Cr1 N6 Ti1 Zr4 (space group C2/m, monoclinic) / PBEsol+DMFT / Sommerfeld coefficient γ: 32.22 mJ/(mol K²)
N2 Ni1 Zr2 (space group I4/mmm, tetragonal) / DFT-r2SCAN / energy above the convex hull: 2 meV/atom / E_coh: 6.68 eV per atom / N(E_F): 0.40 per eV per atom / bare electronic specific heat coefficient γ: 4.70 mJ/(mol K²) / crystallographic density D_x: 7.41 g/cm^3
Ba4ZnIr3O12 (space group R-3m) / DFT-r2SCAN / energy above the convex hull: 2 meV/atom / E_coh: 5.17 eV per atom / N(E_F): 0.51 per eV per atom / bare electronic specific heat coefficient γ: 24.2 mJ/(mol K²) / crystallographic density D_x: 8.26 g/cm^3 / formation energy E_f calculated with spin–orbit coupling (SOC): -1.927 eV per atom
MgTiRh (space group P4/nmm) / r2SCAN+DMFT at 600 K with a fixed double counting / relative DMFT spectral weight of the magnetic ions at the poorer gap edge (taken as 0 for no gap or a gap set by a wide band): 0.00 % / electronic heat capacity coefficient by DMFT: 4.32 mJ/(mol K²)
Pd8Si2Bi (space group C2/m) / DFT-r2SCAN / energy above the convex hull: 13 meV/atom / E_coh: 4.54 eV per atom / N(E_F): 0.38 per eV per atom / bare electronic specific heat coefficient γ: 9.8 mJ/(mol K²) / crystallographic density D_x: 10.74 g/cm^3 / formation energy E_f calculated with spin–orbit coupling (SOC): -0.483 eV per atom
palladinite (palladium monoxide) (PdO) / DFT-PBEsol / 298.15 K entropy: 40.88 J/(mol K) [measured: standard entropy = 9.4 cal/(mol K) (298 K)]
Cu3Sn co-doped with Fe (12 of 30 Cu sites) and Al (5 of 10 Sn sites) / DFT-r2SCAN / reaction volume change ΔV/V_0 (elements → compound): -6.89 % / heat of formation: -0.0556 eV/atom / ΔE vs. competing phases: 0.0543 eV/atom
Cd1 Ru2 Sc3 (space group P4/mmm, tetragonal) / DFT-r2SCAN / energy above the convex hull: 0.0 meV/atom / E_coh: 4.86 eV per atom / N(E_F): 0.59 per eV per atom / bare electronic specific heat coefficient γ: 8.34 mJ/(mol K²) / crystallographic density D_x: 6.84 g/cm^3
Ga1 Ni3 Ta2 (space group P6_3/mmc, hexagonal) / DFT-r2SCAN / energy above the convex hull: 32 meV/atom / E_coh: 5.79 eV per atom / N(E_F): 0.97 per eV per atom / bare electronic specific heat coefficient γ: 13.80 mJ/(mol K²) / crystallographic density D_x: 12.73 g/cm^3 / formation energy E_f calculated with spin–orbit coupling (SOC): -0.335 eV per atom
C4 O1 Zr8 (space group P-4m2, tetragonal) / DFT-r2SCAN / constant-volume heat capacity (Cv, 50 K): 44 J/(mol K) / constant-volume heat capacity (Cv, 100 K): 129 J/(mol K) / constant-volume heat capacity (Cv, 200 K): 224 J/(mol K) / constant-volume heat capacity (Cv, 298 K): 266 J/(mol K) / constant-volume heat capacity (Cv, 600 K): 307 J/(mol K) / constant-volume heat capacity (Cv, 1000 K): 318 J/(mol K)
YbPdGa (space group Pnma) / DFT-r2SCAN / energy above the convex hull: 0.0 meV/atom / E_coh: 3.86 eV per atom / N(E_F): 0.94 per eV per atom / bare electronic specific heat coefficient γ: 6.66 mJ/(mol K²) / crystallographic density D_x: 9.97 g/cm^3 / formation energy E_f calculated with spin–orbit coupling (SOC): -0.886 eV per atom
hexagonal trisodium antimonide (Na3Sb) (space group P6_3/mmc, hexagonal) / DFT-PBEsol / lowest zone-center optical phonon frequency (negative if imaginary): 46.07 1/cm / mean linear expansion coefficient α at 300 K: 25.45 10⁻⁶/K / basal-plane linear expansion coefficient α_⊥ at 300 K: 30.16 10⁻⁶/K / c-axis coefficient of thermal expansion (CTE) at 300 K: 16.05 10⁻⁶/K / average Grüneisen parameter at 300 K: 1.142 / Cp (300 K): 99.20 J/(mol K)